First-principles data

At the GGA-PBEsol level, Ir2TlGe2 (P-3m1) shows a unit cell volume (Z = 1) of 89.88 Å³ and a volume per atom of 17.98 Å³.
At the PET-MAD-S 1.6 (machine-learned potential) level, CGe₄Si₄Ta (Cm) shows a cell volume of 385.8 Å³, a number of atoms in the cell of 20 and a volume per atom of 19.29 Å³.
According to r²SCAN, AgAuGe₂La₂ (P3m1) has a unit cell volume of 143.9 Å³, a number of atoms in the cell of 6 and a volume per atom of 23.99 Å³.
According to SG4, SnTi₁₂Zn₃ (Im3̄m) has a volume of the conventional unit cell of 513.1 Å³ and a number of atoms in the cell of 32.
According to MACE-MPA-0 (machine-learned potential), F₄HgSr (Cmcm) has a cell volume V (Z = 4) of 467.7 Å³.
At the r²SCAN level, IrMgScSn (F4̄3m) shows a unit cell volume (16 atoms) of 283.0 Å³.
According to r²SCAN, Zr4Hf4SiGe3 (I4mm) has a cell volume of 474.8 Å³ and a number of formula units Z of 2.
At the HSE06 level, SnTi₂ (P6₃/mmc) shows a unit cell volume (6 atoms) of 107.6 Å³.
According to GGA-PBEsol, Mg2Zn2SSe3 (Pm) has a volume of the conventional unit cell of 186.9 Å³ and a number of formula units Z of 1.
According to PET-OMat-S (machine-learned potential), Mg6SiSnGe (Imm2) has a cell volume V (18 atoms) of 417.2 Å³.
According to r2SCAN+U, BiFe₃Li₂O₈ (P4₃32) has a conventional cell volume (Z = 4) of 637.8 Å³.
At the r²SCAN level, vanadium antimonate (VSbO₄) (I4₁/a) shows a unit-cell volume (Z = 4) of 288.0 Å³.